{"formula": "La5CS4", "sg": "I4/m", "xc": "r2SCAN meta-GGA", "unscreened plasma frequency [eV]": 4.42, "Fermi velocity vF (rms) [×10⁵ m/s]": 6.81, "figure of merit ρ0λ [×10⁻¹⁶ Ω m²]": 17.5, "smallest principal plasma frequency [eV]": 4.24, "maximum Drude plasma frequency [eV]": 4.77, "ρ × λ (best axis) [×10⁻¹⁶ Ω m²]": 15.1}
{"formula": "monoclinic ScAgAu4", "sg": "#12", "xc": "r2SCAN meta-GGA", "unscreened plasma frequency [eV]": 5.18, "Fermi velocity vF (rms) [×10⁵ m/s]": 6.77, "figure of merit ρ0λ [×10⁻¹⁶ Ω m²]": 13.2, "smallest principal plasma frequency [eV]": 4.69, "maximum Drude plasma frequency [eV]": 5.53, "ρ × λ (best axis) [×10⁻¹⁶ Ω m²]": 11.8}
{"formula": "TaFeNiRh", "sg": "Pmmm", "xc": "r2SCAN meta-GGA", "unscreened plasma frequency [eV]": 3.85, "Fermi velocity vF (rms) [×10⁵ m/s]": 4.77, "figure of merit ρ0λ [×10⁻¹⁶ Ω m²]": 18.1, "smallest principal plasma frequency [eV]": 3.84, "maximum Drude plasma frequency [eV]": 3.87, "ρ × λ (best axis) [×10⁻¹⁶ Ω m²]": 16.8}
{"formula": "monoclinic MgSc2Ta3N6", "sg": "#12", "xc": "r2SCAN meta-GGA", "unscreened plasma frequency [eV]": 3.79, "Fermi velocity vF (rms) [×10⁵ m/s]": 4.71, "figure of merit ρ0λ [×10⁻¹⁶ Ω m²]": 17.4, "smallest principal plasma frequency [eV]": 2.84, "maximum Drude plasma frequency [eV]": 4.69, "ρ × λ (best axis) [×10⁻¹⁶ Ω m²]": 12.0}
{"formula": "orthorhombic Sc5Ir2Au2", "sg": "#64", "xc": "r2SCAN meta-GGA", "unscreened plasma frequency [eV]": 2.75, "Fermi velocity vF (rms) [×10⁵ m/s]": 2.96, "figure of merit ρ0λ [×10⁻¹⁶ Ω m²]": 20.6, "smallest principal plasma frequency [eV]": 1.88, "maximum Drude plasma frequency [eV]": 3.29, "ρ × λ (best axis) [×10⁻¹⁶ Ω m²]": 15.3}
{"formula": "monoclinic Sc2Po3", "sg": "#12", "xc": "r2SCAN+rVV10", "unscreened plasma frequency [eV]": 0.26, "Fermi velocity vF (rms) [×10⁵ m/s]": 2.35, "smallest principal plasma frequency [eV]": 0.24, "maximum Drude plasma frequency [eV]": 0.28}
{"formula": "hexagonal ThMgHg", "sg": "#189", "xc": "r2SCAN meta-GGA", "unscreened plasma frequency [eV]": 1.26, "Fermi velocity vF (rms) [×10⁵ m/s]": 2.90, "figure of merit ρ0λ [×10⁻¹⁶ Ω m²]": 96.5, "smallest principal plasma frequency [eV]": 1.19, "maximum Drude plasma frequency [eV]": 1.38, "ρ × λ (best axis) [×10⁻¹⁶ Ω m²]": 80.7}
{"formula": "orthorhombic Ba2Ag3Au", "sg": "#69", "xc": "r2SCAN meta-GGA", "unscreened plasma frequency [eV]": 3.87, "Fermi velocity vF (rms) [×10⁵ m/s]": 7.28, "figure of merit ρ0λ [×10⁻¹⁶ Ω m²]": 24.7, "smallest principal plasma frequency [eV]": 3.19, "maximum Drude plasma frequency [eV]": 4.23, "ρ × λ (best axis) [×10⁻¹⁶ Ω m²]": 21.1}
{"formula": "tetragonal La2Pt4CuZn3", "sg": "#115", "xc": "r2SCAN meta-GGA", "unscreened plasma frequency [eV]": 3.93, "Fermi velocity vF (rms) [×10⁵ m/s]": 5.22, "figure of merit ρ0λ [×10⁻¹⁶ Ω m²]": 17.8, "smallest principal plasma frequency [eV]": 3.33, "maximum Drude plasma frequency [eV]": 4.19, "ρ × λ (best axis) [×10⁻¹⁶ Ω m²]": 15.8}
{"formula": "trigonal Sc2MgCu3", "sg": "#164", "xc": "r2SCAN meta-GGA", "unscreened plasma frequency [eV]": 3.95, "Fermi velocity vF (rms) [×10⁵ m/s]": 4.03, "figure of merit ρ0λ [×10⁻¹⁶ Ω m²]": 13.9, "smallest principal plasma frequency [eV]": 3.92, "maximum Drude plasma frequency [eV]": 4.00, "ρ × λ (best axis) [×10⁻¹⁶ Ω m²]": 13.8}
{"formula": "trigonal Cu2Zn3", "sg": "#164", "xc": "r2SCAN meta-GGA", "unscreened plasma frequency [eV]": 8.44, "Fermi velocity vF (rms) [×10⁵ m/s]": 10.7, "figure of merit ρ0λ [×10⁻¹⁶ Ω m²]": 7.74, "smallest principal plasma frequency [eV]": 8.20, "maximum Drude plasma frequency [eV]": 8.56, "ρ × λ (best axis) [×10⁻¹⁶ Ω m²]": 7.71}
{"formula": "Nb14PtSn", "sg": "Cmmm", "xc": "r2SCAN meta-GGA", "unscreened plasma frequency [eV]": 4.33, "Fermi velocity vF (rms) [×10⁵ m/s]": 3.79, "figure of merit ρ0λ [×10⁻¹⁶ Ω m²]": 10.6, "smallest principal plasma frequency [eV]": 3.49, "maximum Drude plasma frequency [eV]": 5.43, "ρ × λ (best axis) [×10⁻¹⁶ Ω m²]": 6.85}
{"formula": "cubic NiZr6Cl15", "sg": "#229", "xc": "r2SCAN meta-GGA", "unscreened plasma frequency [eV]": 1.00, "Fermi velocity vF (rms) [×10⁵ m/s]": 1.46, "figure of merit ρ0λ [×10⁻¹⁶ Ω m²]": 75.1, "spin polarization of the current [%]": 98}
{"formula": "tetragonal SrPdCuP2", "sg": "#119", "xc": "r2SCAN meta-GGA", "unscreened plasma frequency [eV]": 4.36, "Fermi velocity vF (rms) [×10⁵ m/s]": 7.40, "figure of merit ρ0λ [×10⁻¹⁶ Ω m²]": 19.2, "smallest principal plasma frequency [eV]": 4.29, "maximum Drude plasma frequency [eV]": 4.49, "ρ × λ (best axis) [×10⁻¹⁶ Ω m²]": 17.9}
{"formula": "monoclinic LaNi2In2", "sg": "#12", "xc": "r2SCAN meta-GGA", "unscreened plasma frequency [eV]": 3.98, "Fermi velocity vF (rms) [×10⁵ m/s]": 4.78, "figure of merit ρ0λ [×10⁻¹⁶ Ω m²]": 15.7, "smallest principal plasma frequency [eV]": 3.68, "maximum Drude plasma frequency [eV]": 4.46, "ρ × λ (best axis) [×10⁻¹⁶ Ω m²]": 13.4}
{"formula": "hexagonal La2Y6Sc", "sg": "#187", "xc": "r2SCAN meta-GGA", "unscreened plasma frequency [eV]": 2.05, "Fermi velocity vF (rms) [×10⁵ m/s]": 2.59, "figure of merit ρ0λ [×10⁻¹⁶ Ω m²]": 32.6, "smallest principal plasma frequency [eV]": 0.75, "maximum Drude plasma frequency [eV]": 2.45, "ρ × λ (best axis) [×10⁻¹⁶ Ω m²]": 23.2}
{"formula": "monoclinic Nb2Mo4Al3C3", "sg": "#15", "xc": "r2SCAN meta-GGA", "unscreened plasma frequency [eV]": 2.95, "Fermi velocity vF (rms) [×10⁵ m/s]": 2.63, "figure of merit ρ0λ [×10⁻¹⁶ Ω m²]": 16.6, "smallest principal plasma frequency [eV]": 2.08, "maximum Drude plasma frequency [eV]": 3.35, "ρ × λ (best axis) [×10⁻¹⁶ Ω m²]": 13.5}
{"formula": "hexagonal Y2Ni3Ge", "sg": "#194", "xc": "r2SCAN meta-GGA", "unscreened plasma frequency [eV]": 2.93, "Fermi velocity vF (rms) [×10⁵ m/s]": 3.18, "figure of merit ρ0λ [×10⁻¹⁶ Ω m²]": 20.4, "smallest principal plasma frequency [eV]": 2.32, "maximum Drude plasma frequency [eV]": 3.88, "ρ × λ (best axis) [×10⁻¹⁶ Ω m²]": 14.0}
{"formula": "ThSn2", "sg": "Cmcm", "xc": "r2SCAN meta-GGA", "unscreened plasma frequency [eV]": 3.02, "Fermi velocity vF (rms) [×10⁵ m/s]": 5.26, "figure of merit ρ0λ [×10⁻¹⁶ Ω m²]": 31.4, "smallest principal plasma frequency [eV]": 2.16, "maximum Drude plasma frequency [eV]": 3.36, "ρ × λ (best axis) [×10⁻¹⁶ Ω m²]": 26.5}
{"formula": "orthorhombic Ca3Ag2Al9", "sg": "#71", "xc": "r2SCAN meta-GGA", "unscreened plasma frequency [eV]": 3.22, "Fermi velocity vF (rms) [×10⁵ m/s]": 6.37, "figure of merit ρ0λ [×10⁻¹⁶ Ω m²]": 31.7, "smallest principal plasma frequency [eV]": 2.71, "maximum Drude plasma frequency [eV]": 3.96, "ρ × λ (best axis) [×10⁻¹⁶ Ω m²]": 21.1}
{"formula": "hexagonal Ti3RhPdIn3", "sg": "#174", "xc": "r2SCAN meta-GGA", "unscreened plasma frequency [eV]": 3.02, "Fermi velocity vF (rms) [×10⁵ m/s]": 2.92, "figure of merit ρ0λ [×10⁻¹⁶ Ω m²]": 17.8, "smallest principal plasma frequency [eV]": 2.21, "maximum Drude plasma frequency [eV]": 4.19, "ρ × λ (best axis) [×10⁻¹⁶ Ω m²]": 11.3}
{"formula": "triclinic Pd3PtIn", "sg": "#2", "xc": "r2SCAN meta-GGA", "unscreened plasma frequency [eV]": 4.22, "Fermi velocity vF (rms) [×10⁵ m/s]": 4.81, "figure of merit ρ0λ [×10⁻¹⁶ Ω m²]": 14.7, "smallest principal plasma frequency [eV]": 3.87, "maximum Drude plasma frequency [eV]": 4.80, "ρ × λ (best axis) [×10⁻¹⁶ Ω m²]": 12.1}
{"formula": "tetragonal Sc2AuSn", "sg": "#139", "xc": "r2SCAN meta-GGA", "unscreened plasma frequency [eV]": 4.39, "Fermi velocity vF (rms) [×10⁵ m/s]": 4.89, "figure of merit ρ0λ [×10⁻¹⁶ Ω m²]": 14.4, "smallest principal plasma frequency [eV]": 3.68, "maximum Drude plasma frequency [eV]": 4.71, "ρ × λ (best axis) [×10⁻¹⁶ Ω m²]": 12.8}
{"formula": "monoclinic MnRu2", "sg": "#12", "xc": "r2SCAN meta-GGA", "unscreened plasma frequency [eV]": 3.46, "Fermi velocity vF (rms) [×10⁵ m/s]": 2.91, "figure of merit ρ0λ [×10⁻¹⁶ Ω m²]": 13.3, "smallest principal plasma frequency [eV]": 2.64, "maximum Drude plasma frequency [eV]": 4.21, "ρ × λ (best axis) [×10⁻¹⁶ Ω m²]": 9.54}